Computed values

Crystal  Symmetry  Functional  Result
PtSTe  F-43m  PET-OMAD-S (machine-learned potential)  volume of the conventional unit cell (48 atoms) 1178 Å³; volume per atom 24.55 Å³
Ta₂Be  I4/mcm, No. 140  GGA-PBEsol  cell volume (12 atoms) 173.6 Å³; volume per atom 14.47 Å³
Zr2AuAs4  P-4m2  HSE  unit cell volume 135.8 Å³; number of atoms in the cell 7; volume per atom 19.39 Å³
ZrS₃C₂N₂  P1̄, No. 2  r²SCAN  unit cell volume 369.0 Å³; number of formula units Z 2; volume per atom 23.06 Å³
Bi4Se3Te3  R3m  r²SCAN+D3(BJ)  volume of the conventional unit cell (hexagonal axes, 30 atoms) 956.2 Å³; volume per atom 31.87 Å³
lanthanum nitride  P3₁21, No. 152  r²SCAN  conventional cell volume (Z = 6) 224.6 Å³
TaZr₂Se₄Te₂  P3m1, No. 156  rVV10  cell volume (Z = 1) 239.6 Å³; volume per atom 26.62 Å³
NaCl-type gallium nitride  -  r²SCANh  conventional cell volume 74.24 Å³; number of atoms in the cell 8
Cu₂Mg₃O₄Cl₂  I4/mmm, No. 139  DFT-LDA  volume of the unit cell (Z = 2) 263.8 Å³
In₆Se  R3̄m, No. 166  MACE-MPA-0 (machine-learned potential)  unit cell volume (hexagonal axes) 1531 Å³; number of atoms in the cell 42; volume per atom 36.44 Å³
Mo₂WHfTe₈  C2, No. 5  rVV10  conventional cell volume (Z = 2) 662.7 Å³
Ni₄CuY  Cmmm, No. 65  GGA-PBE  cell volume V (12 atoms) 166.1 Å³; volume per atom 13.84 Å³